With PBEsol, we obtain for Ga2SiS (space group I-42d, No. 122) a Hill-averaged shear modulus GH of 37.01 GPa, an E_Hill of 93.72 GPa, an elastic stiffness coefficient c11 of 98.46 GPa, an elastic stiffness coefficient c12 of 54.01 GPa, an elastic stiffness coefficient c13 of 48.27 GPa and an elastic stiffness coefficient c33 of 102.8 GPa.
Calculations on the zinc aluminum chromium oxide ZnAlCrO4 (space group Imma, No. 74) with r2SCAN+U yield a shear modulus G of 96 GPa and a modulus of elasticity in tension of 249 GPa.
With r2SCAN, we obtain for the calcium gallium phosphide CaGa2P2 (space group P63/mmc, No. 194) an averaged Ca self-IFC of 81 N/m, an averaged Ga self-IFC of 139 N/m and an averaged P self-IFC of 147 N/m.
With r2SCAN, we obtain for Ag3Ga2Al6 intermetallic (space group R-3m, No. 166) an imaginary part of the dielectric constant due to interband transitions at 0.5 eV of 230, an imaginary part of the dielectric constant due to interband transitions at 0.75 eV of 109, an imaginary part of the dielectric constant due to interband transitions at 1 eV of 83, an imaginary part of the dielectric constant due to interband transitions at 1.25 eV of 64, an imaginary part of the dielectric constant due to interband transitions at 1.5 eV of 47 and an imaginary part of the dielectric constant due to interband transitions at 2 eV of 26.
Calculations on Y2TeS2 (space group P-3m1, No. 164) with r2SCAN+rVV10 yield a closest Y–S contact distance of 2.68 Å and a closest Y–Te contact distance of 3.29 Å.
Calculations on holes in Sr6ZrO8 (space group Fm-3m) with HSE06 + SOC yield a thermopower at 600 K for a doping level of 1e+18 cm⁻³ of 845 μV/K, a thermopower at 600 K for a doping level of 1e+19 cm⁻³ of 647 μV/K, a thermopower at 600 K for a doping level of 1e+20 cm⁻³ of 449 μV/K and a thermopower at 600 K for a doping level of 1e+21 cm⁻³ of 252 μV/K.
Calculations on ScPt2Al intermetallic (space group P63/mmc, No. 194) with r2SCAN yield a ΔEf of -1.3 eV per atom.
With r2SCAN, we obtain for 119Sn Mössbauer spectroscopy of lanthanum gold tin germanide La2Au2SnGe (space group P3m1, No. 156) a δIS (Sn, rel. to CaSnO3 or SnO2) of 1.75 mm/s, a Sn Mössbauer ΔEQ of 0.12 mm/s, a Vzz(Sn) of -1.47 ×10²¹ V/m² and a tin electric field gradient (EFG) asymmetry parameter of 0.00.